monoclinic Ir₁₉Al₁₆Si₂₆ in C2
functional: r2SCAN
total density of states (TDOS) at E_F: 0.26 per eV per atom